According to rVV10, rhombohedral Se5 Sn3 Te1 in R3 (+0.75% biaxial strain in the (0001) plane) has a min. optical phonon freq. at Γ (imag. as negative) of 48.91 cm^-1.